formula, symmetry, system, method, remark, result
monoclinic In9Rh2, No. 14, -, DFT (r2SCAN), -, average volume per atom 21.9 Å³ per atom
Ta2Ti2CN3, Pm, -, DFT (LDA), doubtful: it includes the strain energy of another functional's geometry, heat of formation -1.33 eV per atom
orthorhombic Bi2TeO6, No. 64, Bi vacancy, r²SCAN with HSE06 band edges, "further charges may be stable; By its imaginary polar vibration the perfect crystal would distort at 0 K, and these numbers are for the undistorted form", zero-phonon line energy E_ZPL for capture of a hole by the defect with charge 0 1.73 eV; Franck–Condon relaxation energy on hole trapping by the 0 charge state 1.19 eV; average phonon energy ⟨ħω⟩ for hole trapping at a defect of charge 0 42 meV; classical nonradiative hole-trapping barrier (defect charge 0 before capture) 0.06 eV
hexagonal ZrN, No. 189, "+2.4% biaxial strain in (0001), no Poisson relaxation", DFT (r2SCAN), -, lowest ω_opt(Γ) (< 0 if imaginary) 108.4 1/cm
tetragonal AlGa5Zr4, No. 83, -, DFT (r2SCAN), -, PDOS(E_F) of zirconium 4d orbitals per eV per atom of Zr 0.83; PDOS(E_F) of gallium 4s orbitals per eV per atom of Ga 0.032; PDOS(E_F) of gallium 4p orbitals per eV per atom of Ga 0.20; PDOS(E_F) of aluminum 3p orbitals per eV per atom of Al 0.21
cubic Ti7Pt, No. 225, -, DFT (r2SCAN), -, crystal density 6.575 g/cm3; avg. NN distance r_NN 2.871 Å; lattice constant a 8.121 Å; avg. NN distance at the Pt site (12 neighbors) 2.871 Å
cubic IrWTaTi, No. 216, -, DFT (r2SCAN), -, bulk modulus B_0 255 GPa
orthorhombic Fe3LaCa2O8, No. 26, -, r²SCAN+U shifted to the HSE06 gap, -, direct-transition absorption onset at α = 1 × 10⁴ cm⁻¹ 3.69 eV; theoretical absorption onset energy minus bandgap 0.22 eV; direct-transition absorption onset at α = 10 × 10⁴ cm⁻¹ 4.14 eV; direct-transition absorption coefficient α(589 nm) 0.00 per μm; ideal solar cell efficiency for a 0.5 μm thick absorber with direct absorption only 0.6 %
orthorhombic Cs2SbAs, No. 19, temperature: 300, r²SCAN+rVV10, -, "largest eigenvalue of κ_lat (r2SCAN, phonon BTE, T = 300 K) 0.39 W m-1 K-1; r2SCAN-BTE orientationally averaged lattice thermal conductivity at 300 K in the isotopically pure limit 0.28 W m-1 K-1; four-phonon contribution to the total scattering rate of heat-carrying phonons at 300 K (BTE, r2SCAN) 16.0 %; mean free path above which phonons carry half of the heat at 300 K (Boltzmann transport, r²SCAN) 2.8 nm; aa component of the lattice thermal conductivity tensor at 300 K (BTE with r2SCAN force constants) 0.24 W m-1 K-1; b-axis lattice thermal conductivity at 300 K from the Boltzmann transport equation with r2SCAN 0.39 W m-1 K-1"
orthorhombic In4YLa, No. 44, -, DFT (r2SCAN), -, heat of formation -0.60 eV per atom
hexagonal HfTe2, No. 186, -, r²SCAN+rVV10, -, modulus of elasticity in shear 17.1 GPa; elastic modulus (E) 42.5 GPa; Poisson coefficient 0.24; crystal density 7.66 g/cm3; K 24.5 GPa; elastic anisotropy index Aᵁ 2.9
CdTeBr6, C2/m, -, r²SCAN+rVV10 shifted to the HSE06 gap, -, RI at 589 nm (along b) 2.64; principal refractive index at 589 nm (axis inclined 54° to c) 2.72; refractive index n at 35° from [100] (λ = 589 nm) 3.03